Computed values

When Ga2N2OZn (P3m1, No. 156) is calculated with r²SCAN, the cell volume (Z = 1) is 69.00 Å³.
When OSn2V6 (Fm-3m, No. 225) is calculated with HSE06, the unit cell volume (Z = 4) is 490.7 Å³.